Q: What does PET-MAD-S 1.6 (machine-learned potential) give for K3AuSi3Ge in Pmn21?
A: The conventional cell volume (Z = 2) is 470.2 Å³.